First-principles data

Calculations on tetragonal silver indium aluminum telluride (Ag2InAlTe4) (space group I-4, tetragonal) with r2SCAN+rVV10 and r2SCAN yield a position of the strongest Raman peak of 126 cm^-1, a percent area of the most intense Raman band of 63, a Raman scattering efficiency of the most intense mode of 9600 ×10⁻⁹ per cm per sr, a total Raman scattering efficiency S of 15000 ×10⁻⁹ per cm per sr and a mean ε_∞ of 8.54. Calculations on cubic AcClS (space group F-43m, cubic) ((111) plane strained biaxially by +1%, remaining dimensions unchanged) with PBEsol yield a softest optical mode frequency at q = 0 (negative if unstable) of 149.9 cm^-1, an average high-frequency dielectric constant of 4.809, an isotropically averaged refractive index n(λ → ∞) of 2.193 and a birefringence Δn (n_e − n_o) of -0.001. With HSE06, we obtain for B19 TiAu (space group Pmma) (remark: doubtful) a bulk modulus K of 143 GPa. With r2SCAN, we obtain for cubic dysprosium lead carbide (Dy3PbC) (space group Pm-3m, cubic) an interband part of Im ε(ω) at a photon energy of 3 eV of 11 and an interband part of Im ε(ω) at a photon energy of 5 eV of 7.1. With r2SCAN, we obtain for monoclinic sodium beryllium fluoride (NaBe2F5) (space group C2, monoclinic) a formation energy from the elements of -3.36 eV atom⁻¹. With r2SCAN, we obtain for LaCuZn2Al (space group Imm2) a real part ε_1 of the complex permittivity for 633 nm light of -1.5 and an ε_2 at 633 nm of 16. Calculations on tetragonal Ba3HgN2O (space group P4/mmm, tetragonal) with SevenNet-0 (machine-learned potential) yield a softest optical mode frequency at q = 0 (negative if unstable) of -45.94 cm^-1. With HSE06, we obtain for a substitutional vanadium impurity at the Sc site in orthorhombic scandium molybdenum oxide (Sc2Mo3O12) (space group Pbcn, orthorhombic) a (+/2+) double donor level above the valence band of 1.26 eV, a (+/2+) double donor level below the conduction band of 3.89 eV, a (0/+) donor level above the valence band of 2.52 eV, a (0/+) donor level below the conduction band of 2.62 eV, a (−/0) acceptor level above the valence band of 4.38 eV and a (−/0) acceptor level below the conduction band of 0.76 eV. Calculations on hexagonal calcium yttrium copper silicide (Ca3YCuSi7) (space group P-6m2, hexagonal) with r2SCAN yield a magnetization M of 0.00 Bohr magnetons per atom. With MACE-MPA-0 (machine-learned potential), we obtain for hexagonal intermetallic SrCd2Ag3 (space group P6/mmm, hexagonal) (remark: without LO-TO splitting) a maximum zone-center phonon frequency (no LO-TO splitting) of 149 cm^-1. Calculations on hexagonal intermetallic LaCoZn (space group P-62m, hexagonal) with r2SCAN yield an average partial charge on lanthanum by Bader partitioning of 1.19 e, an average partial charge on cobalt by Bader partitioning of -0.80 e and an average partial charge on zinc by Bader partitioning of -0.39 e. Calculations on monoclinic Ge3SSe2 (space group C2/m, monoclinic) with r2SCAN (remark: has imaginary modes; may be too low, without LO-TO splitting) yield a maximum phonon wavenumber of 231 cm^-1. With r2SCAN, we obtain for monoclinic calcium bismuth oxide (CaBi2O4) (space group C2/m, monoclinic) an electron Fröhlich coupling constant of 2.13, an electron polaron binding energy of 113 meV, a polaronic electron mass of 0.78 m_0, a hole Fröhlich parameter α_h of 5.61 and an average energy of the polar longitudinal-optic modes of 51 meV. With HSE06, we obtain for a substitutional vanadium impurity at the Zr site in Zr2Al2O7 glass (site average) (remark: this method missed its lab check; a learned potential made the glass; only 3 of 6 sites gave a value; often inside a band) an unrelaxed charge transition level from E_VBM, -1 → -2 in the -1 geometry of 5.76 eV and an E_c − E_vert(-1→-2) of -0.29 eV. With HSE06, we obtain for trigonal C2P2Ti3V (space group P3m1, trigonal) a computed band gap E_g of 0.00 eV. With r2SCAN, we obtain for orthorhombic thallium copper plutonium oxide (TlCuPu2O8) (space group Cmmm, orthorhombic) a computed SOC-corrected band gap of 0.00 eV. Calculations on monoclinic C2FeLi2O6 (space group P21/c, monoclinic) with r2SCAN yield a magnetization M of 0.00 Bohr magnetons per atom. With r2SCAN, we obtain for Sr2AgGa3Ge4 (space group P-4m2) a colour parameter L* of 78, a CIE 1976 a* coordinate of 0.00, a b* coordinate in CIELAB colour space of -3 and a chroma in the CIE L*a*b* colour space of 3. With r2SCAN, we obtain for a neutral Au vacancy in rhombohedral intermetallic Sr3Au2 (space group R-3, rhombohedral) (under gold-rich conditions) an energy of formation of 1.79 eV. Calculations on Ba2NbMoO6 (space group Fm-3m) with r2SCAN yield a bulk modulus K of 172 GPa. Calculations on rhombohedral titanium tungsten carbide (Ti2W3C3) (space group R-3m, rhombohedral) with r2SCAN yield a volume per atom of 11.7 Å³ per atom. Calculations on electrons in hexagonal antiperovskite Ba3NSb with r2SCAN + SOC (remark: The undoped crystal's own electrons and holes change the coefficient by 10 μV/K or more up to 10¹⁸ per cm³ at 900 K, and the second set's often at heavier doping and lower temperature too. Those values hang on the gap, and on giving electrons and holes the same relaxation time. r2SCAN usually makes a gap too narrow. HSE06 gives these bands a gap of 1.30 eV) yield a maximum power factor per unit relaxation time (PF/τ) at 300 K of 6.1 ×10¹⁰ W/(m K² s), a maximum power factor per unit relaxation time (PF/τ) at 600 K of 23 ×10¹⁰ W/(m K² s) and a maximum power factor per unit relaxation time (PF/τ) at 900 K of 44 ×10¹⁰ W/(m K² s). Calculations on Ba2Pd12As7 (space group P-3) with r2SCAN yield a density of states at the Fermi level of 0.58 per eV per atom. Calculations on monoclinic manganese plutonium sulfide (Mn2Pu5S12) (space group C2/m, monoclinic) with r2SCAN yield a magnitude of m_s(Mn) with SOC of 3.44 Bohr magnetons, a magnitude of m_s(Pu) with SOC of 4.30 Bohr magnetons and a net spin moment with SOC of 29.29 μB per formula unit. With r2SCAN, we obtain for tetragonal intermetallic ZrAu2Al2 (space group P4/nmm, tetragonal) a NN Au–Al separation of 2.39 Å and a NN Zr–Al separation of 3.12 Å. Calculations on monoclinic intermetallic La4Ni2Al5 (space group P2/m, monoclinic) with r2SCAN yield an EFG V_zz (Ni) of 7.08 ×10²¹ V/m², a quadrupole asymmetry parameter for nickel of 0.50, a Ni quadrupolar coupling constant C_Q (absolute value) of 27.7 MHz and a highest nuclear quadrupole resonance frequency of nickel of 14.4 MHz. With r2SCAN+U and HSE06, we obtain for rhombohedral copper magnesium cobalt oxide (CuMg2Co3O8) (space group R3m, rhombohedral) (remark: signs depend on the cell's orientation) a piezoelectric matrix element e15 (stress-charge form) of -0.04 C m⁻², a piezoelectric matrix element e22 (stress-charge form) of -0.08 C m⁻², a piezoelectric matrix element e31 (stress-charge form) of 0.04 C m⁻² and a piezoelectric matrix element e33 (stress-charge form) of 0.49 C m⁻². Calculations on HfZr2Ni4Bi2Sb2 (space group I-42m) (at 600 K) with r2SCAN yield a third-order force as a percentage of the second-order force for classical thermal displacements of 19, a percent 4-phonon contribution to τ⁻¹ of heat-carrying phonons of 5 and a 100 × κ_C/(κ_P + κ_C) of 6. Calculations on WMoPtNi (space group Pmmm) with PBEsol yield a bulk modulus K of 292 GPa. With r2SCAN+U, we obtain for tetragonal magnesium zinc chromium oxide (Mg30ZnCrO32) (space group P4/mmm, tetragonal) a m*_DOS (electrons) of 11 m_0, an effective density of states in the conduction band at 300 K of 9.1e+20 per cm³, a ΔE to next CB (same spin) of 0.11 eV, an energy separation to the opposite-spin conduction band minimum of 0.12 eV, a hole density-of-states effective mass of 12 m_0 and a valence band effective density of states N_v at 300 K of 1.1e+21 per cm³. Calculations on Cd4SeTe3 (space group Pm) (-1.5% biaxial strain in the (001) plane) with PET-OMAD-S (machine-learned potential) yield a softest optical mode frequency at q = 0 (negative if unstable) of 23.37 cm^-1. With HSE06, we obtain for trigonal sodium silver zinc sulfide (NaAgZnS2) (space group P3m1, trigonal) a computed min. direct gap of 0.773 eV and a hole eff. mass (directional harmonic avg.) of 0.382 m_0.